Crystal  Symmetry  Method  Formation energy relative to the convex hull [meV atom⁻¹]  Cohesive energy [eV/atom]  Fermi-level density of states [per eV per atom]  Bare linear specific-heat coefficient γb [mJ/(mol K²)]  Density [g/cm³]  Formation energy with SOC [eV/atom]
Rh2Au3Zn4  P-3m1  DFT-r2SCAN  59  3.31  0.23  4.95  13.25  -0.312